{"compound": "YSc2As3", "space_group": "I4/mmm", "method": "DFT-PBEsol", "unit cell volume [Å³]": 254.6, "number of atoms in the cell": 12}